First-principles data

Task: estimate the r²SCAN+rVV10 result for BaAu2GeTe4 (I222, #23).
Answer: energy above hull 44 meV/atom, cohesive energy 3.56 eV/atom, states at Fermi level 0.04 per eV per atom, unenhanced Sommerfeld coefficient 0.72 mJ/(mol K²), density 7.05 g/cm³ and formation energy with spin-orbit coupling -0.548 eV/atom

Q: What does PBEsol+DMFT give for Mo2CrRuN4 (P-3m1, #164) (P-3m1-ordered, unlike-pair fraction 18%)?
A: The electronic heat capacity coefficient γ is 24.848 mJ/(mol K²).

Task: estimate the PBEsol+DMFT result for HfTaMn2 (P4/mmm).
Answer: electronic heat capacity coefficient γ 11.540 mJ/(mol K²)

Task: estimate the r2SCAN result for TiRuRhAl (P4mm).
Answer: entropy at 298.15 K 101.28 J/(mol K)

Task: estimate the r2SCAN result for La2InN (Cmcm, #63).
Answer: energy above hull 45 meV/atom, cohesive energy 4.83 eV/atom, states at Fermi level 0.56 per eV per atom, unenhanced Sommerfeld coefficient 5.32 mJ/(mol K²) and density 6.91 g/cm³

Task: estimate the PBEsol+DMFT result for the (010) surface of CsVSSe2 (P-1, #2) (6.6 Å thick).
Answer: electronic heat capacity coefficient γ 4.860 mJ/(mol K²)

Task: estimate the r2SCAN result for MnPtPaO6 (C2/c, #15).
Answer: vibrational entropy (50 K) 14.4 J/(mol K), vibrational entropy (100 K) 45.9 J/(mol K), vibrational entropy (200 K) 115.2 J/(mol K), vibrational entropy (298 K) 177.3 J/(mol K), vibrational entropy (600 K) 313.2 J/(mol K) and vibrational entropy (1000 K) 423.0 J/(mol K)

Task: estimate the r2SCAN result for Pd3Pt2In2 (C2/m, #12).
Answer: energy above hull 50 meV/atom, cohesive energy 4.52 eV/atom, states at Fermi level 0.38 per eV per atom, unenhanced Sommerfeld coefficient 6.30 mJ/(mol K²), density 13.65 g/cm³ and formation energy with spin-orbit coupling -0.441 eV/atom

Q: What does r2SCAN give for Ti5Cu (P-62m)?
A: The energy above hull is 132 meV/atom, the cohesive energy is 4.48 eV/atom, the states at Fermi level is 1.12 per eV per atom, the unenhanced Sommerfeld coefficient is 15.84 mJ/(mol K²) and the density is 5.16 g/cm³.

Task: estimate the PET-OMAD-S (machine-learned potential) result for NiPt3Si8 (Pm-3m, #221).
Answer: mean linear thermal expansion coefficient at 300 K 10.17 10⁻⁶/K, mean Grüneisen parameter at 300 K 1.914, heat capacity at constant pressure at 300 K 269.2 J/(mol K) and entropy at 298.15 K 312.6 J/(mol K)

Q: What does r²SCAN, harmonic give for Cu2HgSnTe4 (I-42m, #121)?
A: The vibrational entropy at 298 K by r2SCAN is 362.4 J/(mol K), the highest phonon at Γ without the LO shift by r2SCAN is 187 cm⁻¹, the most imaginary phonon (negative, or 0 if there is none) by r2SCAN is 0 cm⁻¹, the lowest optical phonon at Γ (negative if imaginary) by r2SCAN is 36 cm⁻¹, the mean phonon frequency by r2SCAN is 108 cm⁻¹ and the zero-point energy by r2SCAN is 20.1 meV per atom.

Q: What does r2SCAN give for half-Heusler ScPtBi?
A: The lowest optical phonon at the zone centre (negative if imaginary) is 132.8 cm⁻¹, the mean linear thermal expansion coefficient at 300 K is 9.451 10⁻⁶/K, the mean Grüneisen parameter at 300 K is 1.785, the heat capacity at constant pressure at 300 K is 72.81 J/(mol K) and the entropy at 298.15 K is 115.17 J/(mol K).

Task: estimate the r2SCAN result for ScCo3Si2 (C2/m, #12).
Answer: energy above hull 52 meV/atom, cohesive energy 5.14 eV/atom, states at Fermi level 0.42 per eV per atom, unenhanced Sommerfeld coefficient 6.00 mJ/(mol K²) and density 6.00 g/cm³

Task: estimate the r2SCAN result for ScMn4B4 (P42/n, #86).
Answer: energy above hull 154 meV/atom, cohesive energy 4.99 eV/atom, states at Fermi level 0.39 per eV per atom, unenhanced Sommerfeld coefficient 8.28 mJ/(mol K²) and density 5.52 g/cm³

Q: What does r2SCAN give for Ag2AuGeS4 (I-42m, #121)?
A: The energy above hull is 94 meV/atom, the cohesive energy is 3.27 eV/atom, the states at Fermi level is 0.80 per eV per atom, the unenhanced Sommerfeld coefficient is 15.04 mJ/(mol K²), the density is 5.74 g/cm³ and the formation energy with spin-orbit coupling is -0.164 eV/atom.

Q: What does r²SCAN+rVV10 give for RbBaPS4 (Pnma, #62)?
A: The vibrational entropy (50 K) is 42.0 J/(mol K), the vibrational entropy (100 K) is 99.4 J/(mol K), the vibrational entropy (200 K) is 184.1 J/(mol K), the vibrational entropy (298 K) is 243.6 J/(mol K), the vibrational entropy (600 K) is 357.7 J/(mol K) and the vibrational entropy (1000 K) is 444.5 J/(mol K).

Q: What does PBEsol+DMFT give for ZrV2CrC4 (R3m, #160)?
A: The electronic heat capacity coefficient γ is 12.456 mJ/(mol K²).

Q: What does r²SCAN+U give for Mn6O11F (Amm2, #38)?
A: The energy above hull is 30 meV/atom, the states at Fermi level is 0.07 per eV per atom, the unenhanced Sommerfeld coefficient is 2.9 mJ/(mol K²) and the density is 5.09 g/cm³.

Task: estimate the r²SCAN+rVV10 result for Y5GeTe5 (C2/m, #12).
Answer: energy above hull 0.0 meV/atom, cohesive energy 5.08 eV/atom, states at Fermi level 0.22 per eV per atom, unenhanced Sommerfeld coefficient 5.7 mJ/(mol K²), density 5.69 g/cm³ and formation energy with spin-orbit coupling -1.596 eV/atom

Q: What does PBEsol+DMFT give for RhCu5 (P4/mmm, #123)?
A: The electronic heat capacity coefficient γ is 10.584 mJ/(mol K²).

Task: estimate the PBEsol+DMFT result for VMoP2 (P-6m2, #187).
Answer: electronic heat capacity coefficient γ 5.816 mJ/(mol K²)

Task: estimate the r²SCAN, harmonic result for defect chalcopyrite zinc gallium sulfide (ZnGa2S4).
Answer: ratio of the lowest phonon gap's upper edge to its lower (1 if there is no gap) by r2SCAN 1.2, zero-point energy by r2SCAN 42.4 meV per atom and vibrational entropy at 298 K by r2SCAN 195.3 J/(mol K)

Q: What does r²SCAN with the coupling to phonons give for elemental bismuth (P-3m1, #164)?
A: The Sommerfeld coefficient γ in r2SCAN is 0.32 mJ/(mol K²).
As measured, Bi (R-3m) has a Sommerfeld coefficient of 0.008 mJ/(mol K²).

Q: What does r2SCAN give for MnCo2 (Cmcm, #63)?
A: The energy above hull is 16 meV/atom, the cohesive energy is 4.36 eV/atom, the states at Fermi level is 0.44 per eV per atom, the unenhanced Sommerfeld coefficient is 3.12 mJ/(mol K²) and the density is 8.17 g/cm³.